DFT results

AgCo2Al3 (P4/mmm, no. 123) by HSE => unit cell volume (6 atoms) 77.56 Å³
FeNiB2 (P21/m) by PET-OMat-S (machine-learned potential) => cell volume 63.55 Å³, number of atoms in the cell 8
Be2Sn3Se3S3Cl4 (P2/m) by r²SCAN => unit cell volume (30 atoms) 887.4 Å³, volume per atom 29.58 Å³
PbGeO3 (R32, no. 155) by MACE-MPA-0+D3(BJ) (machine-learned potential) => conventional cell volume (hexagonal axes) 391.7 Å³, number of atoms in the cell 30, volume per atom 13.06 Å³
Fe7Ge4 (P-6m2, no. 187) by r²SCAN => cell volume 144.2 Å³, number of atoms in the cell 11
Sc5Ag4Si6 (Immm) by r²SCAN => volume of the unit cell 528.0 Å³, number of formula units Z 2, volume per atom 17.60 Å³
BAl3N4 (P-43m, no. 215) by PET-MAD-S 1.6 (machine-learned potential) => cell volume V 73.47 Å³, number of formula units Z 1
Ti2GeN (R-3m, no. 166) by GGA-PBEsol => volume of the conventional unit cell (hexagonal axes) 152.2 Å³, number of atoms in the cell 12
MnCo (Pm-3m) by LDA => unit cell volume (Z = 1) 21.37 Å³
Sn2PtSe5S (Cm) by r2SCAN+D3(BJ) => conventional cell volume (18 atoms) 436.2 Å³, volume per atom 24.23 Å³
In4Al2As3Sb3 (P3m1, no. 156) by PET-MAD-S 1.6 (machine-learned potential) => conventional cell volume 354.9 Å³, number of formula units Z 1, volume per atom 29.58 Å³
InGa2As3 (P3m1, no. 156) by MACE-MPA-0+D3(BJ) (machine-learned potential) => cell volume (12 atoms) 298.3 Å³
AlHF2 (Ima2, no. 46) by r²SCAN => cell volume V (16 atoms) 171.5 Å³
NiWO4 (P2/c, no. 13) by r²SCAN => conventional cell volume 127.8 Å³, number of formula units Z 2
SmMgPd (P-62m) by r²SCAN => unit cell volume 201.1 Å³, number of atoms in the cell 9, volume per atom 22.34 Å³
La2NiGa10 (I4/mmm, no. 139) by PET-OMAD-S (machine-learned potential) => conventional cell volume (Z = 2) 484.7 Å³
Al2PSb (I-42d, no. 122) by PET-OMat-S (machine-learned potential) => volume of the conventional unit cell 400.1 Å³, number of formula units Z 4
wurtzite CdSe (P63mc) by bond-order (force field) => cell volume (4 atoms) 110.5 Å³
YCoCuSi2 (I-4m2, no. 119) by r²SCAN => unit cell volume (Z = 2) 152.3 Å³
WAl (Cmmm, no. 65) by PET-OMAD-S (machine-learned potential) => cell volume 60.23 Å³, number of atoms in the cell 4
Cd4SnTe5 (R-3m, no. 166) by LDA => unit-cell volume (hexagonal axes) 817.5 Å³, number of atoms in the cell 30
FeSbAs (Pmn21) by MACE-MPA-0 (machine-learned potential) => unit cell volume (Z = 2) 104.8 Å³
Ta2Nb2MoC5 (R-3m, no. 166) by MACE-MPA-0 (machine-learned potential) => unit cell volume (hexagonal axes) 334.4 Å³, number of atoms in the cell 30
YTiNO2 (I212121, no. 24) by WC => cell volume 227.4 Å³, number of formula units Z 4
SrCaNi4F12 (C2/m, no. 12) by r²SCAN => unit cell volume 476.9 Å³, number of formula units Z 2
ZnZr2 (I4/mmm, no. 139) by LDA => cell volume (Z = 2) 114.6 Å³
Rb2PdF5 (P4/mmm) by SevenNet-l3i5 (machine-learned potential) => unit cell volume (8 atoms) 165.9 Å³, volume per atom 20.74 Å³
TiFeSn (F-43m) by r²SCAN => unit cell volume 225.0 Å³, number of atoms in the cell 12
Cd2Hg4Zn6Te5Se7 (C2) by r²SCAN => cell volume 1356 Å³, number of formula units Z 2, volume per atom 28.24 Å³
Pb2MgGeSe2S2 (C2, no. 5) by GGA-PBEsol => cell volume V 746.8 Å³, number of formula units Z 4
hexagonal NbB2 by HSEsol => volume of the conventional unit cell 26.99 Å³, number of atoms in the cell 3, volume per atom 8.996 Å³
In2SSe2 (C2/m) by r2SCAN+D3(BJ) => volume of the conventional unit cell 544.5 Å³, number of formula units Z 4